1. tetragonal Ga2AgSc5 (I4/mcm): r2SCAN meta-GGA magnetic moment 0.00 μB per atom
2. tetragonal Al14Tl3Mn12 (P4/mmm): r2SCAN meta-GGA magnetic moment 0.00 μB per atom
3. tetragonal CrZnSi4O10 (P4/ncc): r2SCAN+U magnetic moment 0.00 μB per atom
4. monoclinic ScSbS3 (P21/m): r2SCAN+rVV10 magnetic moment 0.00 μB per atom
5. rhombohedral IrSr3KO6 (R-3c): r2SCAN meta-GGA magnetic moment 0.00 μB per atom
6. orthorhombic UAgLiBr6 (Pnn2): r2SCAN+U magnetic moment 0.22 μB per atom
7. trigonal AuSi3C4As (P3m1): r2SCAN meta-GGA magnetic moment 0.00 μB per atom
8. orthorhombic AlFeF5 (Immm): r2SCAN+U magnetic moment 0.00 μB per atom
9. triclinic Ga3CuO6 (P-1): r2SCAN meta-GGA magnetic moment 0.00 μB per atom
10. ScFe3Si2 (P6/mmm): r2SCAN meta-GGA magnetic moment 0.00 μB per atom
11. cubic NiS2 (Fd-3m): r2SCAN+rVV10 magnetic moment 0.00 μB per atom
12. monoclinic IrCa3O6 (P21/c): r2SCAN meta-GGA magnetic moment 0.00 μB per atom
13. hexagonal InPt2Pa (P63/mmc): r2SCAN meta-GGA magnetic moment 0.00 μB per atom
14. hexagonal Zn6HfY2 (P6/mmm): r2SCAN meta-GGA magnetic moment 0.06 μB per atom
15. Sr3NiO5 (C2/m): r2SCAN+U (remark: the magnetic order is undecided) magnetic moment 0.05 μB per atom
16. cubic Ru3CaSr4O12 (Im-3m): r2SCAN meta-GGA magnetic moment 0.00 μB per atom
17. hexagonal V3CN2 (P63/mmc): r2SCAN meta-GGA magnetic moment 0.00 μB per atom
18. rhombohedral GdKTe2 (R-3m), +1.5% uniaxial deformation along [1-100]: DFT (PBEsol) magnetic moment 1.75 μB per atom
19. Ta3MnFe8 (R3m): r2SCAN meta-GGA magnetic moment 1.64 μB per atom
20. rhombohedral SnU (R-3m), +1.6% uniaxial deformation along [0001]: WC magnetic moment 1.01 μB per atom
21. orthorhombic PtPd4Fe3 (Pmma): r2SCAN meta-GGA magnetic moment 1.41 μB per atom
22. monoclinic ZnPt3Fe (C2/c): r2SCAN meta-GGA magnetic moment 0.79 μB per atom
23. rhombohedral VSn3Br8 (R-3m): r2SCAN+U+rVV10 magnetic moment 0.00 μB per atom
24. orthorhombic Np2CdMgO8 (Cmmm): r2SCAN+U magnetic moment 0.00 μB per atom
25. orthorhombic Zn2AgTlAs2S6 (I222): r2SCAN meta-GGA magnetic moment 0.00 μB per atom
26. monoclinic GaTi6C3 (P21/m): r2SCAN meta-GGA magnetic moment 0.04 μB per atom
27. Sc6FeAs2 (P-62m): r2SCAN meta-GGA magnetic moment 0.06 μB per atom
28. rhombohedral Cu15Mn2Sr2 (R-3m): r2SCAN meta-GGA magnetic moment 0.00 μB per atom
29. tetragonal Tb2Ba3O5Cl2 (I4/mmm), +1.2% (110) biaxial strain: HSEsol magnetic moment 1.00 μB per atom
30. tetragonal PdMg3Ag8Si4Se16 (P-4m2): HSEsol magnetic moment 0.06 μB per atom
31. Y2Si3O9 (P63/mcm): r2SCAN+rVV10 magnetic moment 0.00 μB per atom
32. TlSr2PuBr8 (P2/m): r2SCAN+rVV10 magnetic moment 0.42 μB per atom